DFT results

Calculations on Al$_2$BP$_3$O$_{12}$ [P1, No. 1] with DFT-r2SCAN yield a computed band gap of 6.85 eV.